Calculated properties

GePtZr in F4̄3m, No. 216, -1% axial strain in the [110] direction by PW91 -> energy relative to the unstrained cell 1.011 meV/atom, uniaxial stress, positive in tension -1.609 GPa
La₉Rh₂Te₈ in R3̄m, No. 166 by r2SCAN -> volume 32.3 Å³ per atom
ordered Sc₀.₅In₀.₅N in P4̄m2, No. 115 by PBEsol -> lowest optical phonon at the zone centre (negative if imaginary) 159.7 cm⁻¹, mean electronic relative permittivity 6.867, long-wavelength refractive index (mean over directions) 2.620
KTiPCl in R3m, -4.5% uniaxial strain along [0001], other dimensions held by PET-OMat-S (machine-learned potential) -> energy relative to the unstrained cell 11.39 meV/atom, uniaxial stress, positive in tension -3.579 GPa
Al₅MoRhW in P4/mmm, No. 123 by PBEsol -> lowest optical phonon at the zone centre (negative if imaginary) 82.45 cm⁻¹, resistivity from phonons at 300 K (in the basal plane) 60.67 μΩ cm, resistivity from phonons at 300 K (along c) 68.36 μΩ cm, electron-phonon coupling constant λ 0.724, electrons' mean free path at 300 K 2.451 nm
B2 RhZn by r2SCAN -> density 10.48 g/cm³, energy above competing phases -39 meV/atom, cohesive energy 3.87 eV/atom, states at Fermi level 0.47 per eV per atom
Co₄MnNi in P3̄m1, No. 164 by r2SCAN -> magnetic moment 1.96 μB per atom
O₅Y₂Zr in Cmc2₁, No. 36 by r2SCAN -> density 4.63 g/cm³, energy above competing phases 49 meV/atom, cohesive energy 7.32 eV/atom